First-principles data

Compound; Method; Remark; Result
RbH(100) deposited on Sb2AsS2(20-1); r2SCAN+rVV10 with HSE06 band edges; -; "ΔE_v (RbH relative to Sb2AsS2) -0.888 eV; ΔE_c (RbH relative to Sb2AsS2) 2.41 eV"
trigonal GeO2(10-10) deposited on SrMg2Sb2(10-11); r2SCAN+rVV10 with HSE06 band edges; -; "ΔE_v (GeO2 relative to SrMg2Sb2) -3.44 eV; ΔE_c (GeO2 relative to SrMg2Sb2) 0.70 eV"
Ta2O5(100) deposited on BaSiN2(010); r2SCAN+rVV10 with HSE06 band edges; -; "ΔE_v (Ta2O5 relative to BaSiN2) -4.14 eV; ΔE_c (Ta2O5 relative to BaSiN2) -3.59 eV"
F-43m AlSb(110) on Pca21 ZrO2(110); r2SCAN+rVV10 with HSE06 band edges; -; "ΔE_v (AlSb relative to ZrO2) 4.15 eV; ΔE_c (AlSb relative to ZrO2) 0.20 eV"
CaSe(100) deposited on SiSe2(010); r2SCAN+rVV10 with HSE06 band edges; -; "ΔE_v (CaSe relative to SiSe2) 1.50 eV; ΔE_c (CaSe relative to SiSe2) 1.69 eV"
AlP(110) deposited on InGaP2(100) [zincblende (110)], coincidence cell 2; r2SCAN+rVV10 with HSE06 band edges; not checked against measurements; "ΔE_v (AlP relative to InGaP2) -0.87 eV; ΔE_c (AlP relative to InGaP2) -0.39 eV"
F-43m ZnSe(110) on P-4m2 InGaP2(112) [zincblende (110)], fit 2; r2SCAN+rVV10 with dielectric-dependent hybrid r2SCAN band edges; not checked against measurements; "ΔE_v (ZnSe relative to InGaP2) -0.74 eV; ΔE_c (ZnSe relative to InGaP2) 0.11 eV"
GeS(100) deposited on MgS(100); r2SCAN+rVV10 with HSE06 band edges; -; "ΔE_v (GeS relative to MgS) 1.08 eV; ΔE_c (GeS relative to MgS) -1.07 eV"
cubic CdSe(110) deposited on CdZnTe2(100) [zincblende (110)], coincidence cell 3; r2SCAN+rVV10 with HSE06 band edges; -; "ΔE_v (CdSe relative to CdZnTe2) -0.723 eV; ΔE_c (CdSe relative to CdZnTe2) -0.862 eV"
BaTe(100) deposited on SrGd2O4(001); r2SCAN+rVV10 with HSE06 band edges; 4f levels left out; "ΔE_v (BaTe relative to SrGd2O4) 1.54 eV; ΔE_c (BaTe relative to SrGd2O4) -1.51 eV"
Ta2O5(100) deposited on MgB9N(0001); r2SCAN+rVV10 with HSE06 band edges; -; "ΔE_v (Ta2O5 relative to MgB9N) -2.50 eV; ΔE_c (Ta2O5 relative to MgB9N) -0.165 eV"
Fm-3m PbS(110) on Cmcm InVO4(001); r2SCAN+rVV10 with HSE06 band edges; -; ΔE_v (PbS relative to InVO4) 3.39 eV